Simulation summary

Compound & Space group & Theory & Result & expt. \\
\hline
monoclinic CuF$_{2}$·2H$_{2}$O & No. 12 & r2SCAN+U+rVV10 & energy above hull 0.0 meV/atom; density 3.17 g/cm³ & density 2.934 g/cm³ \\
monoclinic MgSbS$_{2}$I & No. 12 & r2SCAN+rVV10 & energy above hull 32 meV/atom; cohesive energy 3.32 eV/atom; density 4.45 g/cm³; formation energy with spin-orbit coupling -0.866 eV/atom & - \\
trigonal LiTlMoBr$_{6}$ & No. 147 & r2SCAN+U+rVV10 & energy above hull 60 meV/atom; density 4.99 g/cm³; formation energy with spin-orbit coupling -0.946 eV/atom & - \\
monoclinic Ca$_{2}$PdNbO$_{6}$ & No. 11 & DFT (r2SCAN) & energy above hull 63 meV/atom; cohesive energy 5.70 eV/atom; density 5.16 g/cm³ & - \\
tetragonal CaHfO$_{3}$ (calcium hafnium oxide) & No. 140 & DFT (r2SCAN) & energy above hull 64 meV/atom; cohesive energy 6.98 eV/atom; density 6.84 g/cm³; formation energy with spin-orbit coupling -3.588 eV/atom & CaHfO3 (Pnma): formation enthalpy -425.1 kcal/mol (298 K) \\
CuK₂RbF₈ & P2/m & DFT (r2SCAN) & energy above hull 24 meV/atom; cohesive energy 3.26 eV/atom; density 3.31 g/cm³ & - \\
monoclinic CaRuCl$_{6}$ & No. 12 & r2SCAN+rVV10 & energy above hull 75 meV/atom; cohesive energy 3.57 eV/atom; density 2.56 g/cm³ & - \\
tetragonal PbCo$_{2}$V$_{2}$O$_{8}$ & No. 110 & r2SCAN+U & energy above hull 0.0 meV/atom; density 5.68 g/cm³; formation energy with spin-orbit coupling -1.935 eV/atom & - \\
cubic Rb$_{2}$PbPdF$_{6}$ & No. 225 & DFT (r2SCAN) & energy above hull 52 meV/atom; cohesive energy 3.75 eV/atom; density 5.28 g/cm³; formation energy with spin-orbit coupling -2.344 eV/atom & - \\
Li4CeO4 & Cmcm & DFT (r2SCAN) & energy above hull 49 meV/atom; cohesive energy 4.92 eV/atom; density 4.00 g/cm³ & - \\
monoclinic Pb$_{2}$GeF$_{8}$ & No. 12 & DFT (r2SCAN) & energy above hull 8 meV/atom; cohesive energy 4.15 eV/atom; density 6.19 g/cm³; formation energy with spin-orbit coupling -2.573 eV/atom & - \\
BaSrW2O8 & I-4m2 & DFT (r2SCAN) & energy above hull 58 meV/atom; cohesive energy 6.37 eV/atom; density 5.50 g/cm³; formation energy with spin-orbit coupling -2.816 eV/atom & - \\
rhombohedral TlIn$_{2}$PuI$_{6}$ & No. 146 & r2SCAN+U & energy above hull 28 meV/atom; density 5.01 g/cm³ & - \\
rhombohedral LiTl$_{3}$Zr$_{3}$S$_{8}$ & No. 166 & DFT (r2SCAN) & energy above hull 45 meV/atom; cohesive energy 4.60 eV/atom; density 5.22 g/cm³; formation energy with spin-orbit coupling -1.337 eV/atom & - \\
C21H21NO & P1 & r2SCAN+rVV10 & energy above hull 168 meV/atom; cohesive energy 5.02 eV/atom; density 1.30 g/cm³ & - \\
triclinic Rb$_{6}$CrF$_{12}$ & No. 2 & DFT (r2SCAN) & energy above hull 42 meV/atom; cohesive energy 3.62 eV/atom; density 3.38 g/cm³ & - \\
Ag2O(SO4) & C2/m & DFT (r2SCAN) & energy above hull 89 meV/atom; cohesive energy 3.64 eV/atom; density 4.64 g/cm³ & - \\
Sr3AsP2 & P-62m & r2SCAN+rVV10 & energy above hull 10 meV/atom; cohesive energy 3.93 eV/atom; density 3.82 g/cm³ & - \\
rhombohedral K$_{3}$AgMgCl$_{6}$ & No. 166 & r2SCAN+rVV10 & energy above hull 72 meV/atom; cohesive energy 3.35 eV/atom; density 2.48 g/cm³ & - \\
triclinic C$_{15}$H$_{13}$Cl$_{2}$CoN$_{5}$S & No. 2 & r2SCAN+rVV10 & energy above hull 321 meV/atom; cohesive energy 4.89 eV/atom; density 1.62 g/cm³ & - \\
C12H18Cl4N2 & P-1 & r2SCAN+rVV10 & energy above hull 198 meV/atom; cohesive energy 4.33 eV/atom; density 1.48 g/cm³ & - \\
NaCd(BF4)F2 & C2 & DFT (r2SCAN) & energy above hull 66 meV/atom; cohesive energy 4.40 eV/atom; density 3.72 g/cm³ & - \\
tetragonal Mg$_{30}$CoCrO$_{32}$ & No. 123 & r2SCAN+U & energy above hull 29 meV/atom; density 3.77 g/cm³ & - \\
trigonal K$_{3}$ScSb$_{2}$O$_{6}$ & No. 164 & DFT (r2SCAN) & energy above hull 0.0 meV/atom; cohesive energy 4.54 eV/atom; density 3.97 g/cm³; formation energy with spin-orbit coupling -2.138 eV/atom & - \\
K4BaF6 & R-3c & DFT (r2SCAN) & energy above hull 136 meV/atom; cohesive energy 4.11 eV/atom; density 2.96 g/cm³ & - \\
BaSrCu2S2F2 & P4mm & DFT (r2SCAN) & energy above hull 8 meV/atom; cohesive energy 4.70 eV/atom; density 5.28 g/cm³ & - \\
orthorhombic RbAgUS$_{3}$ & No. 63 & r2SCAN+rVV10 & energy above hull 0.0 meV/atom; cohesive energy 4.61 eV/atom; density 5.67 g/cm³ & - \\
trigonal RbNiPuBr$_{6}$ & No. 163 & r2SCAN+U & energy above hull 45 meV/atom; density 4.34 g/cm³ & - \\
tetragonal Zr$_{2}$OsPdSb$_{2}$ & No. 122 & DFT (r2SCAN) & energy above hull 0.0 meV/atom; cohesive energy 5.60 eV/atom; density 9.38 g/cm³; formation energy with spin-orbit coupling -0.814 eV/atom & - \\
monoclinic BaIn$_{2}$ZrCl$_{8}$ & No. 10 & r2SCAN+rVV10 & energy above hull 92 meV/atom; cohesive energy 3.94 eV/atom; density 3.31 g/cm³ & - \\
rhombohedral CaY$_{2}$HfO$_{6}$ & No. 146 & DFT (r2SCAN) & energy above hull 49 meV/atom; cohesive energy 7.09 eV/atom; density 5.86 g/cm³; formation energy with spin-orbit coupling -3.712 eV/atom & - \\
RbLaPuCl6 & P-31c & r2SCAN+U & energy above hull 49 meV/atom; density 3.43 g/cm³ & - \\